Simulation summary

## ordered Mg₀.₈Cd₀.₂Te(101̄0) slab (P3m1, #156)
HSE06, as a correction to r²SCAN+rVV10 results
HSE06 E_vac − E_VBM at the most stable surface: 6.06 eV
surface HSE06 electron affinity: 3.56 eV